{"compound": "ErMnIr4", "space_group": "F-43m", "method": "HSE06", "remark": "not the ground state", "calculated electronic band gap [eV]": 0.0}
{"compound": "CuAl0.25In0.75S2", "space_group": "I-42d", "system": "random substitutional alloy", "method": "HSE06", "calculated electronic band gap [eV]": 1.6}
{"compound": "magnetite (Fe3O4)", "space_group": "Fd-3m", "system": "+2% uniaxial strain along [110]", "method": "HSE06", "calculated electronic band gap [eV]": 0.0}
{"compound": "Ba3SbO6", "space_group": "P21/c", "method": "HSE06", "calculated electronic band gap [eV]": 0.3}
{"compound": "Eu2Re6S11", "space_group": "R-3c", "method": "HSE06", "calculated electronic band gap [eV]": 2.0}
{"compound": "Co2Ir2Rh", "space_group": "P4/m", "system": "1/1 superlattice", "method": "PBEsol", "calculated electronic band gap [eV]": 0.0}
{"compound": "NaLi5Br2I4", "space_group": "Cmmm", "method": "evGW0@PBEsol", "calculated electronic band gap [eV]": 6.0}
{"compound": "Cs3PdCl5", "space_group": "P4/mbm", "method": "r2SCAN+rVV10", "calculated electronic band gap [eV]": 2.2}
{"compound": "GdYO2", "space_group": "P63/mmc", "method": "HSE06", "calculated electronic band gap [eV]": 0.0}
{"compound": "WSeTe", "space_group": "Cm", "method": "r2SCAN+D3(BJ)", "calculated electronic band gap [eV]": 0.0}
{"compound": "K3USb2Se6", "space_group": "C2/m", "method": "HSE06", "calculated electronic band gap [eV]": 1.1}
{"compound": "chalcopyrite CuAlS2", "method": "GLLB-SC", "calculated electronic band gap [eV]": 3.8, "lab value": "band gap 3.6 eV (chalcopyrite)"}